LDA gives Hf1 N4 Si2 (space group Pm, no. 6) a unit cell volume of 165.7 Å³ and a number of atoms in the cell of 14.
r²SCAN predicts that CaCdTi2O6 (space group R3) has a volume of the conventional unit cell (hexagonal axes) of 358.8 Å³ and a number of atoms in the cell of 30.
MACE-MPA-0 (machine-learned potential) gives PtCdInZn (space group P4mm) a unit cell volume of 75.06 Å³ and a number of atoms in the cell of 4.
r2SCAN+rVV10 predicts that Pa1 Pu3 Rb3 Se8 (space group R-3m, no. 166) has a unit cell volume (hexagonal axes) of 1512 Å³ and a number of atoms in the cell of 45.
vdW-DF-cx gives Ge1 Hf3 Si3 Zr1 (space group Pm, no. 6) a cell volume V of 138.7 Å³ and a number of formula units Z of 1.
r²SCAN gives O3 S3 Sc4 (space group R32, no. 155) a conventional cell volume (hexagonal axes) of 477.3 Å³, a number of formula units Z of 3 and a volume per atom of 15.91 Å³.
GGA-PBEsol predicts that Ag1 Al1 Ga5 Sr1 (space group P4mm, no. 99) has a unit cell volume (8 atoms) of 160.5 Å³.
mBEEF predicts that Cd2 Pd1 Y3 (space group P4/mmm, no. 123) has a cell volume V of 147.3 Å³, a number of atoms in the cell of 6 and a volume per atom of 24.55 Å³.